- monoclinic TlSb₃S₅ in No. 14: r²SCAN+rVV10 theoretical least direct gap 1.74 eV
- CaSc2S4 in Pnma, F on S's site, site 4c at 0.47 0.25 0.28: HSE transition level above valence band (+1/0) 2.24 eV, transition level below conduction band (+1/0) 0.03 eV
- beta-Ag₂MoO₄(311): r²SCAN surface energy 0.50 J/m2
- hexagonal YMn₃Ga₂ in No. 191: r²SCAN largest atomic moment 3.63 μB, magnetisation 0.00 T, size of the spin polarisation at Fermi level 0.00 %, lead of parallel spins over the best other order -83 meV per magnetic atom
- I4/mmm Gd2BiO2(001) on Pnma SrTa2O6(100): r²SCAN+rVV10 shortest distance across 2.39 Å, interface dipole 0.79 eV
- VRuP2 in Pmc21: r²SCAN elastic constant (C44) 153 GPa, elastic constant (C55) 143 GPa, elastic constant (C66) 104 GPa
- monoclinic Cu₂Mg₇Ti₉N₁₈ in No. 12: r²SCAN theoretical band gap 0.00 eV
- rhombohedral CaSc₂Au₄In in No. 166: r²SCAN field gradient Vzz (Ca) -1.75 ×10²¹ V/m², field gradient's asymmetry (Ca) 0.00, quadrupole coupling size (Ca) 1.73 MHz, highest NQR line (Ca) 0.371 MHz, field gradient Vzz (Sc) 2.53 ×10²¹ V/m², field gradient's asymmetry (Sc) 0.00
- ZrSSe in R-3m: rev-vdW-DF2 lowest optical phonon at the zone centre (negative if imaginary) 23.88 cm⁻¹
- monoclinic CuAu₂Sn₄ in No. 12: r²SCAN shear modulus 27.9 GPa, Young's modulus 74.2 GPa, Poisson ratio 0.33, density 9.82 g/cm³, hydrostatic bulk modulus 73.6 GPa, universal anisotropy index 1.6
- a-Hf₁₉.₆La₁₁.₁Sc₇.₇O₄₉.₉N₁₁.₇: r²SCAN+rVV10 (remark: a learned potential made the glass) electronic dielectric constant 4.91, static dielectric constant 23.9
- rhombohedral Ti₃N₄ in No. 166: HSE theoretical smallest direct gap 0.551 eV
- orthorhombic La₂Co₂In in No. 55: r²SCAN mean Bader charge (La) 1.26 e, mean Bader charge (Co) -0.82 e, mean Bader charge (In) -0.88 e
- trigonal Sr₄FeCu₂ZnGe₄ in No. 156: r²SCAN largest atomic moment 2.97 μB, magnetisation 0.00 T, size of the spin polarisation at Fermi level 0.00 %, lead of parallel spins over the best other order -105.4 meV per magnetic atom
- monoclinic CaAlO(AsO₄) in No. 15: r²SCAN+rVV10 net magnetic moment 0.00 μB/atom
- orthorhombic Na₂Cu(OH)₄ in No. 33: r²SCAN shear modulus 25.8 GPa, Young's modulus 63.9 GPa, Poisson ratio 0.24, density 2.97 g/cm³, hydrostatic bulk modulus 40.1 GPa, universal anisotropy index 0.22
- AgTaMoO6 in P-31c: r²SCAN electrons per atom (filled shells, O 2p) 4.8, band centre from the valence band top (filled shells, O 2p) -3.86 eV
- La3Ag2Au in P4/mmm: r²SCAN plasma frequency 4.82 eV, rms Fermi velocity 5.86 ×10⁵ m/s, resistivity times mean free path 13.0 ×10⁻¹⁶ Ω m², lowest plasma frequency 4.44 eV, highest plasma frequency 5.01 eV, resistivity times mean free path along best axis 12.3 ×10⁻¹⁶ Ω m²
- orthorhombic ZnSeO₃(010) in No. 61, O-terminated, with ZnO beneath, from the bulk band edges: r²SCAN surface electron affinity 2.46 eV
- MgBeS2 in Cm, at 300 K: r²SCAN median free path (heat carriers) 73 nm, median speed (heat carriers) 3.7 km/s, median lifetime (heat carriers) 18 ps
- trigonal Hf₂N₂S in No. 164, hole-type charge carriers: r²SCAN with spin–orbit coupling Seebeck coefficient at 900 K (doping 1e+18 per cm³) 556 μV/K, Seebeck coefficient at 900 K (doping 1e+19 per cm³) 362 μV/K, Seebeck coefficient at 900 K (doping 1e+20 per cm³) 183 μV/K, Seebeck coefficient at 900 K (doping 1e+21 per cm³) 76 μV/K
- rhombohedral InGaCr₂O₆ in No. 146: r²SCAN+U net magnetic moment 0.60 μB/atom
- orthorhombic Li₃Sr₃Ni₄N₄(103) in No. 71, terminated by a half layer of Li, with LiSr beneath: r²SCAN surface energy 0.82 J/m2
- Heusler Co₂TiGe: r²SCAN shear modulus 99.3 GPa, Young's modulus 255 GPa, Poisson ratio 0.29, density 8.10 g/cm³, hydrostatic bulk modulus 199 GPa, universal anisotropy index 0.61
- orthorhombic RbEr₂Cu₃Se₅ in No. 63: HSE (remark: 4f levels left out) theoretical band gap 2.04 eV
- VPt4S6Se4 in P3m1: OFR2 density of states within about 0.4 eV of the Fermi level 0.271 states/eV per atom, spin polarisation near the Fermi level 55.90 %, largest spin moment on one atom 1.409 μB
- a-Ti-Nb-O (cation ratio Ti:Nb = 92:8): r²SCAN+rVV10 (remark: a learned potential made the glass) density 4.037 g/cm³, Young's modulus 112 GPa, mean coordination of the cations 5.64, mean bond length 1.941 Å, formation energy -3.25 eV/atom
- monoclinic CuTeSeCl in No. 14, 2D slab, 2L: HSE06+D3 cleavage energy 0.30 J/m2
- trigonal GeIn₄STe₆ in No. 164: r²SCAN+rVV10 density of states within about 0.4 eV of the Fermi level 0.246 states/eV per atom
- WNi7 in Fm-3m: GGA-PBEsol lattice constant a 7.057 Å, density 11.24 g/cm³, mean distance to the nearest neighbour 2.495 Å, shortest distance from W to its first shell of neighbours 2.495 Å, longest distance from W to its first shell of neighbours 2.495 Å
- triclinic TaV₂S₆ in No. 2: r²SCAN+rVV10 magnetisation 0.19 T, spin polarisation at Fermi level 55 %
- tetragonal La₂ScPt₄Zn₃ in No. 115: r²SCAN volume 19.9 Å³/atom